DFT results

MgZnPI (Pmm2) / MACE-MPA-0 (machine-learned potential) / lowest q = 0 optical phonon frequency ν<sub>opt</sub> (minus sign if imaginary) 62.50 cm-1
trigonal In<sub>3</sub>Ga<sub>5</sub>Se<sub>5</sub>S<sub>3</sub> (P3m1), +1.5% biaxial strain parallel to (0001) / rVV10 / lowest q = 0 optical phonon frequency ν<sub>opt</sub> (minus sign if imaginary) 13.67 cm-1
Mg3MoP4 (Pmn21) / DFT-HSE06 / lowest q = 0 optical phonon frequency ν<sub>opt</sub> (minus sign if imaginary) 58.91 cm-1
hexagonal ScCo<sub>3</sub>B<sub>2</sub> (P6/mmm), +3% [11-20] uniaxial strain / DFT-HSE06 / lowest q = 0 optical phonon frequency ν<sub>opt</sub> (minus sign if imaginary) 138.8 cm-1
L12 CrPd3 (Pm-3m) / PET-OMat-S (machine-learned potential) (remark: not the ground state) / lowest q = 0 optical phonon frequency ν<sub>opt</sub> (minus sign if imaginary) 139.5 cm-1
rhombohedral LaCl<sub>2</sub>I (R-3m) / vdW-DF-cx / lowest q = 0 optical phonon frequency ν<sub>opt</sub> (minus sign if imaginary) 39.89 cm-1
orthorhombic Ge<sub>7</sub>C (Amm2), +0.8% biaxial strain parallel to (001) / DFT-r2SCAN / lowest q = 0 optical phonon frequency ν<sub>opt</sub> (minus sign if imaginary) 62.61 cm-1
rhombohedral ScInS<sub>2</sub> (R-3m) / DFT-HSE06 / lowest q = 0 optical phonon frequency ν<sub>opt</sub> (minus sign if imaginary) 46.21 cm-1